According to r2SCAN+rVV10, CsCl-type PrMg (100)/cubic SrTiO$_3$ (100) (remark: this method failed a lab check: work of separation) has a work of separation (WoS) of 3.33 J/m2. At the HSE06 with spin-orbit coupling where it matters, over all directions level, NbO(AsO4) (space group P4/n) (carriers: electrons) shows a m$_e$* of 0.81 m_e. According to DFT (r2SCAN), ScMgSn2 (space group P4/mmm) has a compression modulus of 64 GPa. According to r2SCAN+rVV10, Cr$_3$TeSe$_8$ (space group P$\bar{3}$m1) has a density of states within about 0.4 eV of the Fermi energy of 0.456 states/eV per atom, a spin polarization near the Fermi level of 25.48 % and a maximum atom-resolved spin moment of 2.961 μB. At the SevenNet-0 (machine-learned potential) level, MgTiF$_6$ (magnesium hexafluorotitanate) (space group P$\bar{3}$1c) shows an enthalpy of formation of -3.44 eV atom⁻¹. According to DFT (r2SCAN), Na$_4$MnIn$_3$Se$_8$ (space group R$\bar{3}$m) has an average volume per atom of 23.5 Å³ per atom. At the r2SCAN with HSE06 band edges level, a $\mathrm{P_{S}}$ center in PbFCl-type NdSF (in the growth limit that most favours this defect) shows an E$_{form}$ (E$_F$ at midgap) of 1.34 eV. At the DFT (r2SCAN) level, ZrRuRhSn (space group F-43m) shows a T$_C$ of 291 K, a T$_{MF}$ of 392 K, a Curie–Weiss temperature of 388 K and an energy span of the magnon dispersion of 767 meV. At the strained cells' stresses (r2SCAN) level, W2SbAs3O12 (space group Pm) (temperature: 900, bands: hse06, carriers: electrons, doping: 19) shows an input longitudinal modulus for the AMSET calculation of 118 GPa. According to r2SCAN with spin–orbit coupling, electrons as charge carriers in BaInAsO (space group Pmc2$_1$) (remark: The undoped crystal's own electrons and holes change the coefficient by 10 μV/K or more up to 10¹⁸ per cm³ at 900 K, and the second set's often at heavier doping and lower temperature too. Those values hang on the gap, and on giving electrons and holes the same relaxation time. r2SCAN usually makes a gap too narrow. HSE06 gives these bands a gap of 1.08 eV) has a (PF/τ)_max (300 K) of 3.1 ×10¹⁰ W/(m K² s), a (PF/τ)_max (600 K) of 8.9 ×10¹⁰ W/(m K² s) and a (PF/τ)_max (900 K) of 18 ×10¹⁰ W/(m K² s). According to r2SCAN+rVV10 with HSE06 band edges, AgCuGa$_2$Te$_2$Se$_2$ (space group C2) (remark: only lower bounds) has a p-type doping limit above the VBM of -0.12 eV and a depth of the n-type pinning level below E$_C$ of 0.59 eV. According to DFT (r2SCAN), Hf$_3$NiPd$_3$As$_4$ (space group Pm) (temperature: 600 K) (remark: metallic, and in good metals electrons carry most of the heat; the lattice part leaves out scattering by electrons, so may be too high) has a κ$_{lat}$ of 1.5 W/mK, a phonon thermal conductivity of the isotopically pure crystal of 1.5 W/mK, a lattice thermal conductivity of a polycrystal with 100 nm grains of 1.1 W/mK, a lattice heat diffusivity of 0.62 mm²/s, an isochoric volumetric heat capacity of 2.34 MJ/(m³ K) and an anharmonic linewidth/frequency (heat-capacity-weighted, %) of 4.2. At the hybrid DFT (HSE06) level, KCdZnCl$_5$ (space group C2/c) shows a computed min. direct gap of 4.96 eV and a computed band gap including spin-orbit coupling of 4.91 eV. According to r2SCAN+rVV10, distorted antiperovskite Ca$_3$AsN (110)/hexagonal ZnO (0001)A has a work of separation (WoS) of 2.16 J/m2, a minimum interfacial distance of 1.99 Å and an interface dipole potential of -1.63 eV. According to DFT (r2SCAN), Rh2AgSn4 (space group R-3m) has an imaginary part of the interband dielectric function at 0.5 eV of 60, an imaginary part of the interband dielectric function at 0.75 eV of 41, an imaginary part of the interband dielectric function at 1 eV of 27, an imaginary part of the interband dielectric function at 1.25 eV of 20, an imaginary part of the interband dielectric function at 1.5 eV of 17 and an imaginary part of the interband dielectric function at 2 eV of 13. According to r2SCAN+D3(BJ), C$_7$H$_9$N (space group Fdd2) (pressure: 1.5 GPa) has a computed E$_g$ of 4.13 eV. According to r2SCAN+rVV10 shifted to the HSE06 gap, Tl$_2$HBr$_3$ (space group C2/c) has a long-wavelength refractive index of 2.18, an electronic contribution to the dielectric constant of 4.74, a refractive index at 589 nm of 2.28, a long-wavelength refractive-index anisotropy of 0.194, an optical birefringence at 589 nm of 0.219 and a V-number of 15. According to r2SCAN+rVV10 with HSE06 band edges, a $\mathrm{v_{Zn}}$ center in ZnIn$_2$TeSe$_3$ (space group P1) (in the growth limit that most favours this defect) has a ΔE$_f$(q = +4) with the Fermi energy at the VBM of 2.83 eV, a ΔE$_f$(q = +3) with the Fermi energy at the VBM of 2.42 eV, a ΔE$_f$(q = +2) with the Fermi energy at the VBM of 1.92 eV, a ΔE$_f$(q = +1) with the Fermi energy at the VBM of 1.88 eV, a ΔE$_f$(q = 0) with the Fermi energy at the VBM of 1.87 eV and a ΔE$_f$(q = -1) with the Fermi energy at the VBM of 2.15 eV. At the hybrid DFT (HSE06) level, a $\mathrm{Mg_{Cu}}$ center in CuAlCl$_4$ (cuprous aluminum tetrachloride) (space group P$\bar{4}$2c) shows a (+1/−1) level relative to the valence band maximum of 3.21 eV and a (+1/−1) level's depth below the conduction band minimum of 1.28 eV. According to DFT (r2SCAN), MnPtGe (space group Pnma) has a DOS at E$_F$ with SOC of 0.30 per eV per atom. According to DFT (r2SCAN), the 119Sn Mössbauer effect in Sc$_2$RhSn (space group P4/mmm) has a Sn isomer shift relative to CaSnO$_3$ or SnO$_2$ of 1.98 mm/s, a nuclear quadrupole splitting of Sn of 1.31 mm/s, a Sn-site V$_{zz}$ of -15.8 ×10²¹ V/m² and an asymmetry parameter of the electric field gradient at Sn of 0.00. According to DFT (r2SCAN), KRaGdWO$_6$ (space group F$\bar{4}$3m) has an average volume per atom of 15.1 Å³ per atom. At the r2SCAN with spin–orbit coupling level, electrons as charge carriers in ScSe$_2$ (space group C2/m) shows a (PF/τ)_max (300 K) of 11 ×10¹⁰ W/(m K² s), a (PF/τ)_max (600 K) of 27 ×10¹⁰ W/(m K² s) and a (PF/τ)_max (900 K) of 46 ×10¹⁰ W/(m K² s). At the DFT (r2SCAN) level, BiSnO$_2$F (space group P2$_1$/m) shows an enthalpy of formation of -1.67 eV atom⁻¹.